With PBE0, we obtain for W replacing Hf in HZO (HfZrO₄) (Pc) (an ordered alloy) a (2+/1+) charge transition level above the VBM of 3.44 eV, a (1+/0) charge transition level above the VBM of 3.82 eV and a (0/1-) charge transition level above the VBM of 5.13 eV.
Calculations on a S vacancy in niobium trisulfide-I (P1̄) (site 2i at 0.38 0.38 0.19) with DD-RSH-CAM yield a (2+/1+) charge transition level above the VBM of 0.26 eV, a (2+/1+) charge transition level below the CBM of 0.84 eV, a (1+/0) charge transition level above the VBM of 0.28 eV and a (1+/0) charge transition level below the CBM of 0.83 eV.
With r2SCAN with HSE06 band edges, we obtain for the Co self-interstitial in calcium-ferrite-type CaCo₂O₄ a (1+/0) charge transition level above the VBM of 2.11 eV and a (1+/0) charge transition level below the CBM of 1.44 eV.
With DD-RSH-CAM, we obtain for interstitial H in Ca11Al14O32 (C2) a (1+/1-) charge transition level above the VBM of 5.80 eV and a (1+/1-) charge transition level below the CBM of 1.58 eV.
Calculations on K replacing Ba in Ba₂Sn₃O₈ (C2/m) with HSE06 (remark: further charges may be stable) yield a (1+/1-) charge transition level above the VBM of 0.77 eV and a (1+/1-) charge transition level below the CBM of 3.10 eV.
With HSE06, we obtain for Ti replacing Ta in Sr₂InTaO₆ (I4/m) (remark: further charges may be stable; The perfect crystal gains by a distortion that a defect or a carrier set off in another calculation, so it is probably unstable at 0 K, and these numbers are for the undistorted form) a (1+/1-) charge transition level above the VBM of 1.19 eV, a (1+/1-) charge transition level below the CBM of 4.71 eV, a (1-/2-) charge transition level above the VBM of 5.01 eV and a (1-/2-) charge transition level below the CBM of 0.88 eV.
With r2SCAN with HSE06 band edges, we obtain for N replacing O in Sr₇Hf(BO₃)₆ (R3̄) (site 18f at 0.04 0.16 0.38) a (1+/0) charge transition level above the VBM of 0.70 eV, a (1+/0) charge transition level below the CBM of 5.42 eV, a (0/1-) charge transition level above the VBM of 2.33 eV and a (0/1-) charge transition level below the CBM of 3.79 eV.
Calculations on Cu on Ta's site in Tl3Cu3Ta2S8 (C2) with HSE06 (remark: further charges may be stable) yield a (1+/0) charge transition level above the VBM of 0.38 eV, a (1+/0) charge transition level below the CBM of 2.24 eV, a (0/2-) charge transition level above the VBM of 0.98 eV, a (0/2-) charge transition level below the CBM of 1.64 eV, a (2-/3-) charge transition level above the VBM of 1.38 eV and a (2-/3-) charge transition level below the CBM of 1.24 eV.